Calculated properties

Crystal & Space group & Case & Functional & Remark & Result \\
\hline
ordered Mg0.5Hg0.5Se & Cm, monoclinic & - & r2SCAN + SOC & The undoped crystal's own electrons and holes change the coefficient by 10 μV/K or more up to 10¹⁸ per cm³ at 900 K, and the second set's often at heavier doping and lower temperature too. Those values hang on the gap, and on giving electrons and holes the same relaxation time. r2SCAN usually makes a gap too narrow. HSE06 gives these bands a gap of 1.43 eV & intrinsic Seebeck coefficient at 600 K with DOS scattering -835 uV/K; intrinsic Seebeck coefficient at 900 K with DOS scattering -549 uV/K \\
YO(OH) & P21/m, monoclinic & free holes & r2SCAN + SOC & - & 600 K Seebeck coefficient when doped to 1e+18 carriers per cubic centimeter 692 uV/K; 600 K Seebeck coefficient when doped to 1e+19 carriers per cubic centimeter 494 uV/K; 600 K Seebeck coefficient when doped to 1e+20 carriers per cubic centimeter 298 uV/K; 600 K Seebeck coefficient when doped to 1e+21 carriers per cubic centimeter 124 uV/K \\
MnGeOSe & P4/nmm, tetragonal & - & r2SCAN+rVV10 & - & m*_DOS (electrons) 1.3 mₑ; 300 K effective density of conduction-band states N_C 3.9e+19 per cm³; ΔE to next CB (same spin) 0.15 eV; m_h* 0.32 mₑ; density of states effective mass of holes 0.96 mₑ; hole effective density of states (Nv) at 300 K 2.3e+19 per cm³ \\
Nb2O5 & P1, triclinic & Li_i defect & HSE06 & - & charge-state transition level (+1/0) referenced to the VBM 3.04 eV; donor ionization energy (+1/0) 0.01 eV \\